DFT results

FeLa2MoO6 (P2_1/c, #14) by r2SCAN -> cell volume (20 atoms) 254.0 Å³
BaPt4Al (F-43m) by SCAN+rVV10 -> volume of the conventional unit cell (Z = 4) 441.7 Å³
KLi3O2 (P31m, #157) by r2SCAN+rVV10 -> unit cell volume (18 atoms) 202.0 Å³
LaCoN (P42/mmc) by r2SCAN -> cell volume (6 atoms) 99.78 Å³
TaNbO4 (Cmmm) by CHGNet 0.3.0 (machine-learned potential) -> volume of the unit cell 146.0 Å³, number of atoms in the cell 12
Bi7Lu8O32Te (C2, #5) by r2SCANh -> cell volume (96 atoms) 1196 Å³
Cs8Ta6O19 (I4/m) by r2SCAN -> volume of the conventional unit cell 1389 Å³, number of atoms in the cell 66
H2Lu2SeTe (P3m1, #156) by vdW-DF-cx -> unit cell volume (Z = 2) 198.0 Å³, volume per atom 16.50 Å³
LaN3Sc2 (P-3m1, #164) by PBE -> conventional cell volume (Z = 1) 82.11 Å³
B3Co7Ho2 (P6/mmm, #191) by PBE -> unit-cell volume (24 atoms) 276.2 Å³, volume per atom 11.51 Å³
As2BaCaMg2P2Sr2 (Cm, #8) by PET-OMat-S (machine-learned potential) -> cell volume V 569.5 Å³, number of formula units Z 2
Al2La4O9 (P2_1/c, #14) by HSE06 -> volume of the conventional unit cell (60 atoms) 944.4 Å³
S2Se2V5 (C2/m, #12) by r2SCAN -> cell volume 303.1 Å³, number of formula units Z 2
CuFe2Hf3 (P4/mmm, #123) by r2SCAN+rVV10 -> unit cell volume 93.33 Å³, number of formula units Z 1
LiPS (P2_1/m, #11) by vdW-DF2 -> conventional cell volume 121.6 Å³, number of formula units Z 2, volume per atom 20.27 Å³
α-quartz germanium oxide (P3_121, #152) by r2SCAN -> conventional cell volume 122.7 Å³, number of atoms in the cell 9
NiBi (Cmcm) by r2SCAN+rVV10 -> unit cell volume 147.2 Å³, number of atoms in the cell 8
Al2C2MoNb3 (P3m1, #156) by r2SCAN+SOC -> unit-cell volume (Z = 1) 113.7 Å³
Cl4GaHg (P-1, #2) by LDA -> volume of the unit cell (Z = 2) 284.7 Å³
Cl5Cs2NaNbO (I4mm, #107) by r2SCAN -> unit-cell volume (Z = 2) 537.9 Å³, volume per atom 26.89 Å³
CsPo (F-43m, #216) by r2SCAN -> cell volume V (Z = 4) 707.7 Å³
Ag2Au9Cu (Cmmm, #65) by PBEsol -> unit cell volume (Z = 2) 396.0 Å³
RhAl3 (Pm-3n) by r2SCAN -> conventional cell volume 115.4 Å³, number of atoms in the cell 8
BaLa2Fe (R3m) by r2SCAN -> volume of the conventional unit cell (hexagonal axes) 434.4 Å³, number of atoms in the cell 12, volume per atom 36.20 Å³